Computed values

the silver rhenium fluoride Ag2ReF6 (space group #164) was studied in DFT (PBEsol) (remark: doubtful), where its m_h* (harmonic average over directions) equals 5.217 m₀.

O8Si3Ti (space group #10) (+1.5% biaxial strain in the (001) plane, other dimensions held) was studied in optB86b-vdW, where its m_h* (harmonic average over directions) equals 1.569 m₀.

AlN (space group F-43m) (at 12 GPa) was studied in DFT (LDA) (remark: doubtful), where its m_h* (harmonic average over directions) equals 0.719 m₀.

Within MS1, CdCu2GeS2Se2 (space group #42) is found to have a m_h* (harmonic average over directions) of 0.452 m₀.